Within r²SCAN+U, CaNiF4 in C2/c is found to have a unit cell volume (24 atoms) of 297.8 Å³ and a volume per atom of 12.41 Å³.

Within r2SCAN, Cr2Pt9Ga in P4/mmm is found to have a unit cell volume of 178.1 Å³ and a number of atoms in the cell of 12.

Within PET-OMAD-S (machine-learned potential), Ga2AlP3 in P3m1 is found to have a unit cell volume of 121.4 Å³ and a number of atoms in the cell of 6.

Within r2SCAN, Ni3Ga4 in Ia-3d is found to have a unit cell volume of 1458 Å³ and a number of formula units Z of 16.

Within r²SCAN+U+rVV10, MnSeO4 in R-3 is found to have a unit cell volume (hexagonal axes) of 476.3 Å³ and a number of atoms in the cell of 36.

SiC in Pmma was studied in GFN1-xTB (tight binding), where its unit cell volume (Z = 2) equals 46.22 Å³ and its volume per atom equals 11.56 Å³.

Within PET-OMat-S (machine-learned potential), MgTiAgTl in F-43m is found to have a unit cell volume of 314.6 Å³ and a number of atoms in the cell of 16.

Within r²SCAN+rVV10, In2GaPaBr8 in P2/m is found to have a unit cell volume (Z = 1) of 443.3 Å³.

Within PET-OMat-S (machine-learned potential), Heusler LiNi2Ge is found to have a unit cell volume (16 atoms) of 181.9 Å³.

Li2NbBr6 in R-3 was studied in r²SCAN+rVV10, where its unit cell volume (hexagonal axes, Z = 3) equals 696.6 Å³.

Within PET-OMAD-S (machine-learned potential), AlPS2Te2 in P1 is found to have a unit cell volume of 164.1 Å³, a number of formula units Z of 1 and a volume per atom of 27.35 Å³.

Within rigid-ion Morse (force field), Ba2ZrTiO6 in P4/mmm is found to have a unit cell volume (10 atoms) of 137.7 Å³.

TiNi2Al5 in I4/mmm was studied in r²SCAN+rVV10, where its unit cell volume (Z = 2) equals 217.5 Å³.

Within rSCAN, RbKNaP in P6_3mc is found to have a unit cell volume (Z = 2) of 257.7 Å³ and a volume per atom of 32.21 Å³.

Rb4Pr3BiS8 in R-3m was studied in r²SCAN+rVV10, where its unit cell volume (hexagonal axes) equals 1405 Å³ and its number of formula units Z equals 3.

Within r²SCAN-L, TiPd2In in Fm-3m is found to have a unit cell volume (16 atoms) of 266.7 Å³.